Q: What does r2SCAN+U give for K2UBr4F2 (C2/m)?
A: The unit cell volume (Z = 2) is 532.4 Å³.

Q: What does r²SCAN give for ZrWC2 (P-6m2)?
A: The volume of the unit cell (4 atoms) is 45.51 Å³ and the volume per atom is 11.38 Å³.

Q: What does SevenNet-l3i5 (machine-learned potential) give for MgHfIrGa (F-43m)?
A: The volume of the conventional unit cell is 273.8 Å³ and the number of formula units Z is 4.

Task: estimate the PET-MAD-S 1.6 (machine-learned potential) result for CdSe (P63/mmc).
Answer: unit cell volume 92.72 Å³ and number of formula units Z 2

Task: estimate the MACE-MPA-0 (machine-learned potential) result for SnSi2 (P3m1).
Answer: volume of the unit cell 150.8 Å³ and number of atoms in the cell 6

Q: What does r2SCAN+D3(BJ) give for In3Ga3Se5Te (Cm)?
A: The cell volume V is 672.4 Å³, the number of formula units Z is 2 and the volume per atom is 28.02 Å³.

Q: What does PBEsol give for Hf5TiN6 (C2/m)?
A: The cell volume V is 265.0 Å³ and the number of atoms in the cell is 24.

Q: What does MACE-MPA-0 (machine-learned potential) give for In4SnO8 (C2/m)?
A: The volume of the conventional unit cell is 390.8 Å³ and the number of atoms in the cell is 26.

Task: estimate the r2SCAN+rVV10 result for CuAlGe2P4 (I-4).
Answer: volume of the unit cell 308.5 Å³, number of formula units Z 2 and volume per atom 19.28 Å³

Task: estimate the HSE12s result for HfZrW4 (F-43m).
Answer: cell volume V 438.4 Å³, number of formula units Z 4 and volume per atom 18.27 Å³

Q: What does r²SCAN give for TiNbCu2Si4 (P4mm)?
A: The volume of the conventional unit cell is 110.2 Å³ and the number of formula units Z is 1.

Q: What does PBE give for RbBS3 (P21/c)?
A: The volume of the conventional unit cell is 501.6 Å³ and the number of atoms in the cell is 20.